{"compound": "FeTi2Si2", "space_group": "C2/m", "method": "PBEsol", "remark": "doubtful: two programs disagree under PBEsol", "extinction coefficient at 589 nm": 2.817}